Calculated properties

A Be_Al center (site 1 of 4) in GaAl4NAs4 (Cm, monoclinic) (dopant: Be, 12.5%) was studied in DFT (r2SCAN), where its unit-cell parameter a equals 12.66 Å, its b lattice parameter equals 3.683 Å, its c equals 9.399 Å, its average distance from the dopant site to its 4 nearest neighbors equals 2.251 Å and its volume change per atom equals -3.093 %.
Rb2IrAgH6 (P-3m1, trigonal) was studied in DFT (r2SCAN), where its CBM effective mass equals 0.85 m_0.